{"compound": "Nb5Ge3", "space_group": "I4/mcm", "method": "r2SCAN+rVV10", "conventional cell volume [Å³]": 533.8, "number of formula units Z": 4}
{"compound": "PtPd3", "space_group": "Cmmm", "method": "DFT-PBEsol", "volume of the unit cell (Z = 2) [Å³]": 117.1}
{"compound": "alpha-AgGaO₂", "method": "PET-OMAD-S (machine-learned potential)", "cell volume (hexagonal axes, Z = 3) [Å³]": 143.1}
{"compound": "trigonal ordered Na₀.₇₅Li₀.₂₅S", "space_group": "P3m1", "method": "PBEsol+D3(BJ)", "volume of the conventional unit cell [Å³]": 308.7, "number of atoms in the cell": 16}
{"compound": "β-tin Ge", "space_group": "I4₁/amd", "method": "DFT-PBE", "cell volume V [Å³]": 77.16, "number of atoms in the cell": 4, "volume per atom [Å³]": 19.29}
{"compound": "cubic Ba₂IrNiO₆", "space_group": "Fm3̄m", "method": "DFT-HSE06", "volume of the conventional unit cell [Å³]": 518.7, "number of atoms in the cell": 40, "volume per atom [Å³]": 12.97}
{"compound": "hexagonal BaSr₂Ag₆", "space_group": "P6/mmm", "method": "DFT-r2SCAN", "unit cell volume [Å³]": 249.0, "number of atoms in the cell": 9}
{"compound": "orthorhombic ordered Zn₀.₅Hg₀.₅As₂", "space_group": "F222", "method": "SOGGA", "unit cell volume (24 atoms) [Å³]": 540.9, "volume per atom [Å³]": 22.54}
{"compound": "MgAl2SiO6", "space_group": "R3", "method": "DFT-r2SCAN", "conventional cell volume (hexagonal axes, 30 atoms) [Å³]": 257.3}
{"compound": "monoclinic LuZrTaO₆", "space_group": "Cm", "method": "DFT-HSE06", "cell volume V (Z = 2) [Å³]": 209.9}
{"compound": "monoclinic SrN₃I", "space_group": "P2₁/m", "method": "PBEsol+D3(BJ)", "volume of the unit cell [Å³]": 189.6, "number of atoms in the cell": 10}
{"compound": "rhombohedral Ba₃La₄O₉", "space_group": "R3", "method": "DFT-r2SCAN", "unit-cell volume (hexagonal axes, 48 atoms) [Å³]": 949.8}